[SevenNet-l3i5 (machine-learned potential)] MgV2Te4 (C2/m): E_form = -0.5 eV per atom
[LDA] Cd2Hg3Te5 (R3m) (remark: doubtful: it includes the strain energy of another functional's geometry): E_form = -0.2 eV per atom
[r²SCAN] ZrGaGe (#63): E_form = -0.6 eV per atom
[r²SCAN+rVV10] CsHo2Ag3Te5 (Cmcm): E_form = -1.0 eV per atom
[r²SCAN+rVV10] Ni3SnTe4 (#194): E_form = -0.3 eV per atom
[r²SCAN+rVV10] niobium tetraiodide (#36): E_form = -0.6 eV per atom; vs expt.: formation enthalpy = -260 kJ/mol
[PET-OMat-S (machine-learned potential)] HfTi2Si3 (#2): E_form = -0.8 eV per atom
[r²SCAN] Y3ScRu8 (#160): E_form = -0.3 eV per atom
[r²SCAN+rVV10] KCeFeSe3 (Cmcm): E_form = -1.4 eV per atom
[r²SCAN+rVV10] C9H13N5S2 (#2): E_form = -0.1 eV per atom
[HSE] NbTi5C6 (#164) (remark: doubtful: it includes the strain energy of another functional's geometry): E_form = -1.0 eV per atom
[r²SCAN+rVV10] Cs2(N3)I (#127): E_form = -0.8 eV per atom
[r²SCAN+U] K3Cu2HgF9 (#5): E_form = -2.3 eV per atom
[RPA@r²SCAN] InAl2N2P (#156): E_form = -0.6 eV per atom
[MACE-MPA-0 (machine-learned potential)] NaCuIn2Se4 (#121): E_form = -0.6 eV per atom
[r²SCAN] Mo2RhPt5 (#38): E_form = -0.3 eV per atom
[r²SCAN] Pb3Cd2O8 (#12): E_form = -1.0 eV per atom
[r²SCAN] Y2Pt2Al3 (C2/m): E_form = -1.1 eV per atom
[HSE] Sn3Cu2AgS8 (#166): E_form = -0.3 eV per atom
[r²SCAN+U] Na3Li2PuO6 (#12): E_form = -2.2 eV per atom
[r²SCAN+U] FeTiO3 (R-3c), random alloy: E_form = -2.5 eV per atom
[MACE-MPA-0 (machine-learned potential)] Zn2STe (#122): E_form = -0.6 eV per atom
[TPSS] CoPt3GeSi3 (#6) (remark: doubtful: it includes the strain energy of another functional's geometry): E_form = -0.6 eV per atom
[r²SCAN] Cr2Co3Ir3 (#187): E_form = -0.1 eV per atom